Computed values

DFT-r2SCAN gives Bi₂ClO₄Yb in #123 (temperature: 600 K) a frequency at which the normalised accumulated lattice thermal conductivity for 100 nm crystallites reaches 50% of 72 cm-1 and a frequency at which the normalised accumulated lattice thermal conductivity for 100 nm crystallites reaches 90% of 345 cm-1. DFT-r2SCAN predicts that Al₃Co₂Cu in #123 has a position of the reflectivity dip of 460 nm and a reflectance at the dip minimum of 39 %. DFT-r2SCAN predicts that Fe₅Ti₆W in #71 has a Ti 3d PDOS at EF (states/eV/Ti atom) of 0.46, a W 5d PDOS at EF (states/eV/W atom) of 0.68 and a Fe 3d PDOS at EF (states/eV/Fe atom) of 0.77. DFT-r2SCAN gives F₈HgK₃Rb₃ in #166 (remark: without LO-TO splitting) a maximum zone-center phonon frequency (no LO-TO splitting) of 340 cm-1. DFT-HSE06 predicts that In₄NiPd₃ in #229 (remark: doubtful: it includes the strain energy of another functional's geometry) has an enthalpy of formation of -0.57 eV/atom. r²SCAN+rVV10 predicts that 84.4SiO₂-15.6La₂O₃ glass (mol%) (remark: a learned potential made the glass) has a volumetric mass density of 3.57 g/cm³. DFT-r2SCAN predicts that GePtSe in #29 (temperature: 300 K) has a lattice contribution to the thermal conductivity of 15 W/mK, a lattice contribution to thermal conductivity in the isotopically pure limit of 16 W/mK, a κ_lat (grain size 100 nm) of 7.0 W/mK, a lattice thermal diffusivity (D_lat) of 7.2 mm²/s, a volumetric heat capacity at constant volume of 2.09 MJ/(m³ K) and a Cv-weighted anharmonic phonon linewidth as % of frequency of 0.32. DFT-r2SCAN predicts that AlPtSc in #194 has a net spin moment of 0.00 μB/atom. r²SCAN+rVV10 predicts that F₇Sb₂ (011) in #11 (top layer 2 F, then F, from the bulk band edges) has an E_vac − E_VBM of 8.61 eV. PET-OMat-S (machine-learned potential) gives Ba₂O₆ScSn in #123 (P4/mmm-ordered, unlike-pair fraction 67%) a total energy with respect to the Fm3̄m-ordered phase of 9.100 meV atom⁻¹. DFT-r2SCAN gives Ba3LaLu2ScO9 in I4mm a shear modulus of 55 GPa and an elastic modulus of 141 GPa. DFT-r2SCAN gives BaCaV2O7 in Pnma (at 300 K) a median phonon mean free path for heat conduction of 1.3 nm, a thermal-conductivity-weighted median phonon group velocity of 1.6 km s⁻¹ and a median relaxation time of heat-carrying phonons of 0.83 ps. DFT-r2SCAN predicts that Ag₄GeMg₃ in #139 has an Ag 4d PDOS at EF (states/eV/Ag atom) of 0.030, a Ge 4s PDOS at EF (states/eV/Ge atom) of 0.055 and a Ge 4p PDOS at EF (states/eV/Ge atom) of 0.47. r²SCAN with HSE06 band edges predicts that interstitial O in PbTi2O6 in C2/m has a ZPL position for hole capture by a center of charge +2 of 1.17 eV, a relaxation energy for hole capture in charge state +2 of 0.81 eV, a mean phonon energy ħω for hole capture at q = +2 of 48 meV, a lower limit on the Huang–Rhys factor for hole capture by a center of charge +2 of 16.7 and a classical activation energy for non-radiative capture of a hole by the defect with charge +2 of 0.04 eV. r²SCAN+rVV10 with HSE06 band edges predicts that P3121 GeO2(10-11) on Cmcm InI(010) has a valence band lineup (GeO₂ measured from InI) of -3.94 eV and a conduction band lineup (GeO₂ measured from InI) of 0.08 eV. DFT-r2SCAN predicts that MgO₁₂S₃Zr in #161 (remark: signs depend on the cell's orientation) has a SHG tensor component d33 of -1.32 pm/V, a SHG tensor component d22 of 0.90 pm/V and a SHG tensor component d31 of 0.76 pm/V. DFT-r2SCAN predicts that BCa₂P₂Ru₂ in #12 has an elastic constant C46 of -5.0 GPa. DFT-r2SCAN gives O₃Sr₂Zn in #62 (temperature: 600 K) a frequency ω at which the normalized cumulative κL reaches 50% of 58 cm-1 and a frequency ω at which the normalized cumulative κL reaches 90% of 175 cm-1. r²SCAN+rVV10 with HSE06 band edges predicts that Fd-3m YRh2(110) on Pnma YFeO3(100) (remark: this method failed a lab check: a barrier's change between two metals on one substrate) has an Ec − EF at the interface of 0.83 eV and an EF − Ev at the interface of 2.80 eV. DFT-HSE06 gives Br₉CsHf₂ in #13 a unit cell dimension a of 10.60 Å, a lattice parameter b of 7.285 Å and a lattice constant c of 13.53 Å. PBEsol+SOC gives Co₂RhSnY₂ in #12 a net spin moment of 0.10 μB/atom. HISS predicts that AlHfNiPd (101̄0) in #164 (10.8 Å thick) has a WF of 3.84 eV. DFT-r2SCAN predicts that Co₃CuGe₄La₂ in #115 has a shear modulus of 65.2 GPa, an elastic modulus of 162 GPa, a Poisson ratio (ν) of 0.24, a crystal density of 7.63 g/cm³, a bulk modulus of 104 GPa and a universal anisotropy index A^U of 0.31. DFT-r2SCAN predicts that L12 LaSn3 in Pm-3m has a phonon energy ħω below which 50% of the resistivity ρ(77 K) arises of 6.8 meV.